Calculated properties

When triclinic C18H18INOS (P-1, no. 2) is calculated with r²SCAN+rVV10, the main component V_zz of the EFG tensor at O is 16.6 ×10²¹ V/m², the electric field gradient asymmetry η at the oxygen nucleus is 0.58, the magnitude of C_Q(O) is 10.3 MHz, the O NQR frequency ν_NQR (highest line) is 2.92 MHz, the main component V_zz of the EFG tensor at N is -5.40 ×10²¹ V/m² and the electric field gradient asymmetry η at the nitrogen nucleus is 0.19.
When orthorhombic Ba2 Cu4 Ho1 O8 (Cmmm, no. 65) is calculated with r²SCAN, the product of resistivity and electron mean free path along the least favourable axis is 702 ×10⁻¹⁶ Ω m².